Simulation summary

Formula  Space group  Case  Theory  Result
Cu$_{6}$HfSi$_{2}$  P4/mmm  -  r2SCAN meta-GGA  states at the Fermi level 0.33 per eV per atom
Cr$_{4}$GeSe$_{8}$  F$\bar{4}$3m  -  r2SCAN meta-GGA  bulk modulus 54 GPa
C$_{4}$H$_{3}$KN$_{2}$O$_{2}$S  P2/c  -  r2SCAN+rVV10  bulk modulus 26 GPa
Zr$_{3}$CP  Cmcm  -  r2SCAN meta-GGA  bulk modulus 165 GPa
AuCuRb$_{2}$S$_{2}$  C2/m  -  r2SCAN+rVV10  electrons per atom (filled shells, Rb 4p) 6.0; band centre from the valence band top (filled shells, Rb 4p) -11.43 eV; electrons per atom (filled shells, Cu 3d) 9.7; band centre from the valence band top (filled shells, Cu 3d) -2.24 eV; electrons per atom (filled shells, Au 5d) 9.6; band centre from the valence band top (filled shells, Au 5d) -4.23 eV
BiB$_{3}$F$_{12}$  P6$_{3}$/m  -  r2SCAN meta-GGA  hole mass (along c) 4.2 m_e
CoLi$_{4}$Cl$_{6}$  Cc  -  r2SCAN+U  energy above hull 56 meV/atom; density 2.05 g/cm³
Cd$_{2}$SO$_{6}$H$_{2}$  C2/c  conduction electrons  HSE06 + SOC  Seebeck coefficient at 300 K (doping 1e+18 per cm³) -385 μV/K; Seebeck coefficient at 300 K (doping 1e+19 per cm³) -196 μV/K; Seebeck coefficient at 300 K (doping 1e+20 per cm³) -60 μV/K
Hf$_{8}$C$_{4}$N  R$\bar{3}$m  -  r2SCAN meta-GGA  states at the Fermi level 0.41 per eV per atom
AlInMgSe$_{4}$  I$\bar{4}$  -  DFT (PBEsol)  lowest optical phonon at the zone centre (negative if imaginary) 67.58 cm⁻¹; mean electronic relative permittivity 6.238; mean lattice thermal conductivity at 300 K 4.533 W/(m K); lattice thermal conductivity across the c axis at 300 K 3.902 W/(m K); lattice thermal conductivity along the c axis at 300 K 5.794 W/(m K); mean lattice thermal conductivity at 300 K with a single isotope of each element 4.616 W/(m K)
GaAuAg$_{14}$  Amm2  -  r2SCAN meta-GGA  resistivity times mean free path along worst axis 12.7 ×10⁻¹⁶ Ω m²
CsSb$_{2}$F$_{7}$  C2/c  -  r2SCAN meta-GGA  gap slope with pressure 25.7 meV/GPa; calculated gap slope with log volume -0.43 eV; calculated least direct gap slope with log volume -0.43 eV; hydrostatic bulk modulus 16.9 GPa